When Li8Na4S10Sn3Te2 (C2) is calculated with HSEsol, the unit cell volume is 1232 Å³ and the number of atoms in the cell is 54.
When As3Ca2Na11Sc2 (P-3m1) is calculated with r2SCAN meta-GGA, the unit cell volume is 625.9 Å³, the number of formula units Z is 1 and the volume per atom is 34.77 Å³.
We ran optB86b-vdW on AsBe2Ge2P3 (C2) and found that its unit cell volume is 290.6 Å³, its number of formula units Z is 2 and its volume per atom is 18.16 Å³.
When As2Be2GeSb2Sn (C2) is calculated with HISS, the unit cell volume is 374.5 Å³ and the number of formula units Z is 2.